Calculated properties

At the r²SCAN+rVV10 level, the Ti₂AlC (0001)/Hf₂S (0001) interface shows an interface separation energy of 4.00 J m-2, a shortest distance across the interface of 2.83 angstrom and a work function difference (Ti₂AlC minus Hf₂S) of 0.275 eV.
According to r²SCAN+rVV10, I-42d CdSnP2(100) on P-4m2 InGaP2(001) [zincblende (100)], fit 4 has a minimum film–substrate interatomic distance of 2.32 angstrom.